First-principles data

Al₃GaFe₄ (Pmmm), neutral gallium vacancy, gallium-rich environment / r2SCAN / unrelaxed formation energy 2.09 eV
Nb₇B₄C₄ (Immm), neutral carbon vacancy, 4j site at (0.5, 0, 0.28), C-rich conditions / r2SCAN / unrelaxed formation energy 1.55 eV / change of net moment 0.0 μB